First-principles data

formula & symmetry & functional & result \\
\hline
Sr2PdAl3 & P63/mmc & DFT (r2SCAN) & unscreened plasma energy of free electrons 3.64 eV; least unscreened plasma energy over polarisations 3.09 eV; lowest plasmon 12.49 eV; plasmonic quality −ε1/ε2 at 633 nm 0.09; sunlight absorbed by an opaque piece 43 %; daylight through a 10 nm film 30 % \\
YSbS & I4/mmm & DFT (r2SCAN) & unscreened plasma energy of free electrons 5.05 eV; least unscreened plasma energy over polarisations 0.55 eV; lowest plasmon 16.65 eV; sunlight absorbed by an opaque piece 48 %; width of hyperbolic range 0.87 eV \\
BaCuZn3 & Cmcm & DFT (r2SCAN) & unscreened plasma energy of free electrons 4.19 eV; least unscreened plasma energy over polarisations 4.11 eV; lowest plasmon 11.00 eV; plasmonic quality −ε1/ε2 at 633 nm 0.51; sunlight absorbed by an opaque piece 33 %; daylight through a 10 nm film 25 % \\
Ca3Ge5 & P-62m & DFT (r2SCAN) & unscreened plasma energy of free electrons 3.07 eV; least unscreened plasma energy over polarisations 2.81 eV; lowest plasmon 14.43 eV; interband onset 0.53 eV; sunlight absorbed by an opaque piece 52 % \\
ordered Mg0.5Zn0.5HfRh2 & R-3m & DFT (r2SCAN) & unscreened plasma energy of free electrons 2.93 eV; lowest plasmon 13.77 eV; plasmonic quality −ε1/ε2 at 633 nm 0.53; sunlight absorbed by an opaque piece 42 %; daylight through a 10 nm film 44 %; width of hyperbolic range 0.00 eV \\
Ir3Pd & I4/mmm & DFT (r2SCAN) & unscreened plasma energy of free electrons 6.95 eV; least unscreened plasma energy over polarisations 5.06 eV; plasmonic quality −ε1/ε2 at 633 nm 0.82; sunlight absorbed by an opaque piece 20 %; daylight through a 10 nm film 9 %; width of hyperbolic range 0.00 eV \\
Ca2Rh4InGe3 & P-4m2 & DFT (r2SCAN) & unscreened plasma energy of free electrons 3.86 eV; least unscreened plasma energy over polarisations 3.30 eV; lowest plasmon 13.50 eV; plasmonic quality −ε1/ε2 at 633 nm 0.39; sunlight absorbed by an opaque piece 39 %; daylight through a 10 nm film 31 % \\
CaRhBi & Pnma & DFT (r2SCAN) & unscreened plasma energy of free electrons 3.49 eV; least unscreened plasma energy over polarisations 3.06 eV; lowest plasmon 12.73 eV; sunlight absorbed by an opaque piece 48 %; daylight through a 10 nm film 44 %; width of hyperbolic range 0.00 eV \\
Sr3Pd2Sb3 & Cmcm & r2SCAN+rVV10 & unscreened plasma energy of free electrons 2.59 eV; least unscreened plasma energy over polarisations 2.16 eV; lowest plasmon 12.72 eV; sunlight absorbed by an opaque piece 60 %; daylight through a 10 nm film 39 %; width of hyperbolic range 0.00 eV \\
Sc3Sb2Te & P63/mmc & r2SCAN+rVV10 & unscreened plasma energy of free electrons 2.79 eV; least unscreened plasma energy over polarisations 1.16 eV; lowest plasmon 16.07 eV; sunlight absorbed by an opaque piece 59 %; daylight through a 10 nm film 35 %; width of hyperbolic range 0.13 eV \\
BaCu2Si & Cmcm & DFT (r2SCAN) & unscreened plasma energy of free electrons 4.07 eV; least unscreened plasma energy over polarisations 2.28 eV; lowest plasmon 10.58 eV; sunlight absorbed by an opaque piece 48 %; daylight through a 10 nm film 42 %; width of hyperbolic range 0.00 eV \\
MgRh2Zn2Ga2 & R-3m & DFT (r2SCAN) & unscreened plasma energy of free electrons 5.59 eV; least unscreened plasma energy over polarisations 4.10 eV; lowest plasmon 15.20 eV; sunlight absorbed by an opaque piece 40 %; daylight through a 10 nm film 32 %; width of hyperbolic range 0.00 eV \\
BaPd2Sn & Pmmn & DFT (r2SCAN) & unscreened plasma energy of free electrons 4.10 eV; least unscreened plasma energy over polarisations 0.84 eV; lowest plasmon 9.43 eV; plasmonic quality −ε1/ε2 at 633 nm 0.27; sunlight absorbed by an opaque piece 44 %; daylight through a 10 nm film 42 % \\
Pd5Pt5Al2 & C2/m & DFT (r2SCAN) & unscreened plasma energy of free electrons 4.46 eV; least unscreened plasma energy over polarisations 2.98 eV; plasmonic quality −ε1/ε2 at 633 nm 0.65; sunlight absorbed by an opaque piece 30 %; daylight through a 10 nm film 23 %; width of hyperbolic range 0.00 eV \\
MgAgAl & Amm2 & DFT (r2SCAN) & unscreened plasma energy of free electrons 4.44 eV; least unscreened plasma energy over polarisations 4.36 eV; lowest plasmon 11.47 eV; plasmonic quality −ε1/ε2 at 633 nm 0.90; sunlight absorbed by an opaque piece 24 %; daylight through a 10 nm film 16 % \\
La4PdSe2S & P2/m & r2SCAN+rVV10 & unscreened plasma energy of free electrons 2.55 eV; least unscreened plasma energy over polarisations 2.18 eV; lowest plasmon 1.94 eV; width of clear window above plasmon 0.00 eV; sunlight absorbed by an opaque piece 56 %; daylight through a 10 nm film 60 % \\
TiNb3Al4 & Pmn21 & DFT (r2SCAN) & unscreened plasma energy of free electrons 2.12 eV; least unscreened plasma energy over polarisations 1.69 eV; lowest plasmon 17.85 eV; sunlight absorbed by an opaque piece 44 %; daylight through a 10 nm film 19 %; width of hyperbolic range 0.00 eV \\
ordered ScRh2In0.5Ga0.5 & P4/mmm & DFT (r2SCAN) & unscreened plasma energy of free electrons 3.02 eV; lowest plasmon 13.61 eV; plasmonic quality −ε1/ε2 at 633 nm 0.16; sunlight absorbed by an opaque piece 46 %; daylight through a 10 nm film 35 %; width of hyperbolic range 0.00 eV \\
SrAgAu2Ga2 & P-3m1 & DFT (r2SCAN) & unscreened plasma energy of free electrons 6.07 eV; least unscreened plasma energy over polarisations 3.12 eV; lowest plasmon 11.33 eV; plasmonic quality −ε1/ε2 at 633 nm 0.30; sunlight absorbed by an opaque piece 35 %; daylight through a 10 nm film 27 % \\
HfGa2Al3 & P-4m2 & DFT (r2SCAN) & unscreened plasma energy of free electrons 4.92 eV; least unscreened plasma energy over polarisations 4.12 eV; lowest plasmon 15.34 eV; sunlight absorbed by an opaque piece 38 %; daylight through a 10 nm film 15 %; width of hyperbolic range 0.00 eV \\
HfPt5 & Cmmm & DFT (r2SCAN) & unscreened plasma energy of free electrons 4.71 eV; least unscreened plasma energy over polarisations 3.95 eV; sunlight absorbed by an opaque piece 39 %; daylight through a 10 nm film 16 %; width of hyperbolic range 0.00 eV; mean interband ε2 from 800 to 2500 nm 39 \\
C15 YFe2 & Fd-3m & DFT (r2SCAN) & unscreened plasma energy of free electrons 3.36 eV; lowest plasmon 8.48 eV; plasmonic quality −ε1/ε2 at 633 nm 0.17; sunlight absorbed by an opaque piece 42 %; daylight through a 10 nm film 22 %; mean interband ε2 from 800 to 2500 nm 34 \\
ScPd5Ag2 & I4/mmm & DFT (r2SCAN) & unscreened plasma energy of free electrons 4.17 eV; least unscreened plasma energy over polarisations 4.02 eV; lowest plasmon 8.06 eV; plasmonic quality −ε1/ε2 at 633 nm 0.06; sunlight absorbed by an opaque piece 39 %; daylight through a 10 nm film 21 % \\
Rh3Zn2Ga & P4/mmm & DFT (r2SCAN) & unscreened plasma energy of free electrons 6.22 eV; least unscreened plasma energy over polarisations 5.83 eV; lowest plasmon 19.17 eV; sunlight absorbed by an opaque piece 40 %; daylight through a 10 nm film 28 %; width of hyperbolic range 0.00 eV \\